Calculated properties

Calculations on CoSBr (Pmmn) with r2SCAN+rVV10 shifted to the HSE06 gap yield an ideal PCE at 0.5 μm absorber thickness (direct transitions only) of 27.4 %.